compound & space group & case & functional & remark & result \\
\hline
TiB2 on InP(110) & - & - & DFT (r2SCAN) & - & interface energy 2.16 J/m2 \\
PbPtO4 & I4_1md, No. 109 & using the SnPtO4 cell parameters & DSH & - & calculated bandgap 3.04 eV \\
trigonal WTlNaF$_6$ & P$\bar{3}$1c, no. 163 & - & r2SCAN+U & - & average electron effective mass 49.00 m_0 \\
trigonal MnZn$_3$S$_4$ & P3m1, no. 156 & 600 K & DFT (r2SCAN) & - & single-grain lattice thermal conductivity κ$_l$ (a axis, 100 nm grain) 4.8 W/m·K; single-grain lattice thermal conductivity κ$_l$ (b axis, 100 nm grain) 4.8 W/m·K; lattice thermal conductivity along the c axis within a single 100 nm grain 3.8 W/m·K \\
orthorhombic AlGaZnO$_4$ & Imma, no. 74 & - & DD-RSH-CAM with spin-orbit coupling & - & calculated DD-RSH-CAM direct–fundamental gap difference E$_g$,dir − E$_g$ 0.08 eV \\
trigonal ZnNa$_2$K$_3$F$_9$ & P$\bar{3}$m1, no. 164 & - & DFT (r2SCAN) & - & N_3d(E$_F$) of Zn in states/(eV·Zn atom) 1.63; N_2p(E$_F$) of F in states/(eV·F atom) 1.14 \\
W(110)/single-layer GeS & - & - & r2SCAN+rVV10 with HSE06 band edges & the sheet didn't stay whole; this method failed a lab check: a barrier's change between two contacts, against spectra & electron injection barrier 1.018 eV; hole injection barrier 1.382 eV \\
BeMgO2 & I-42d & - & hybrid DFT (HSE06) & - & crystal density 3.012 g/cm³; mean nearest-neighbour distance 1.743 Å; cell length a 4.288 Å; length of lattice vector c 7.834 Å; ⟨d$_{NN}$⟩ (Mg site, 4-fold coordination) 1.961 Å \\